{"compound": "C15 Ni₂Zr", "method": "PBEsol", "cell volume (24 atoms) [Å³]": 324.6, "volume per atom [Å³]": 13.52}
{"compound": "orthorhombic V₂H", "space_group": "C222", "method": "r2SCAN", "cell volume (6 atoms) [Å³]": 58.32, "volume per atom [Å³]": 9.719}
{"compound": "monoclinic In₂Bi₂Te₃S₃", "space_group": "Pm", "method": "SCAN+rVV10", "cell volume [Å³]": 287.3, "number of formula units Z": 1}
{"compound": "tetragonal RuCoCaC₂", "space_group": "I4̄m2", "method": "r2SCAN", "cell volume (10 atoms) [Å³]": 128.2, "volume per atom [Å³]": 12.82}
{"compound": "tetragonal MnRbSe₂", "space_group": "I4̄m2", "method": "r2SCAN", "cell volume [Å³]": 227.4, "number of formula units Z": 2, "volume per atom [Å³]": 28.42}
{"compound": "Rb3BiSe3", "space_group": "P213", "method": "r²SCAN+rVV10", "cell volume (Z = 4) [Å³]": 1024, "volume per atom [Å³]": 36.58}
{"compound": "tetragonal WGe₂", "space_group": "I4/mmm", "method": "MS0", "cell volume [Å³]": 89.14, "number of atoms in the cell": 6}
{"compound": "monoclinic Co₆Mn₆BP₅", "space_group": "Pm", "method": "r2SCAN", "cell volume [Å³]": 397.1, "number of atoms in the cell": 36}
{"compound": "GaSi5", "space_group": "P-3m1", "method": "r2SCAN", "cell volume [Å³]": 1445, "number of formula units Z": 12, "volume per atom [Å³]": 20.07}
{"compound": "triclinic RuHg₂Br₈", "space_group": "P1̄", "method": "r²SCAN+rVV10", "cell volume [Å³]": 328.8, "number of atoms in the cell": 11, "volume per atom [Å³]": 29.89}
{"compound": "tetragonal SnHfPb₂O₆", "space_group": "I4mm", "method": "MACE-MPA-0 (machine-learned potential)", "cell volume [Å³]": 287.7, "number of formula units Z": 2}
{"compound": "monoclinic TaFeO₄", "space_group": "C2/m", "method": "PET-OMat-S (machine-learned potential)", "cell volume [Å³]": 315.9, "number of formula units Z": 4, "volume per atom [Å³]": 13.16}
{"compound": "LiIrSSe", "space_group": "R3m", "method": "MACE-MPA-0 (machine-learned potential)", "cell volume (hexagonal axes) [Å³]": 261.3, "number of formula units Z": 3}
{"compound": "ThTeF2", "space_group": "Pmmn", "method": "r²SCAN+D4", "cell volume [Å³]": 154.8, "number of atoms in the cell": 8}
{"compound": "trigonal CrAg₂O₂", "space_group": "P3̄m1", "method": "CHGNet 0.3.0 (machine-learned potential)", "cell volume [Å³]": 68.82, "number of atoms in the cell": 5}
{"compound": "tetragonal La₂O₂Te", "space_group": "I4/mmm", "method": "r²SCAN+rVV10", "cell volume [Å³]": 221.2, "number of atoms in the cell": 10}
{"compound": "orthorhombic HgP₂", "space_group": "Pna2₁", "method": "AM05", "cell volume [Å³]": 273.1, "number of formula units Z": 4}
{"compound": "body-centered cubic Ar", "method": "r²SCAN+D3(BJ)", "cell volume [Å³]": 76.16, "number of atoms in the cell": 2}
{"compound": "rhombohedral VCd₂₀Li₃Se₂₄", "space_group": "R3", "method": "r²SCAN+rVV10", "cell volume (hexagonal axes) [Å³]": 3966, "number of atoms in the cell": 144}
{"compound": "cubic ZnRa₂SeO₆", "space_group": "Fm3̄m", "method": "LDA", "cell volume (40 atoms) [Å³]": 511.1, "volume per atom [Å³]": 12.78}
{"compound": "hcp Sn", "space_group": "P6₃/mmc", "method": "rev-vdW-DF2", "cell volume (2 atoms) [Å³]": 58.57}
{"compound": "tetragonal Ac₂SrO₄", "space_group": "I4̄2d", "method": "r2SCAN", "cell volume [Å³]": 467.0, "number of atoms in the cell": 28}
{"compound": "tetragonal TaMoCN", "space_group": "P4/mmm", "method": "PBEsol", "cell volume (Z = 1) [Å³]": 41.71, "volume per atom [Å³]": 10.43}
{"compound": "trigonal WTaCN", "space_group": "P3m1", "method": "optB88-vdW", "cell volume (Z = 1) [Å³]": 43.04}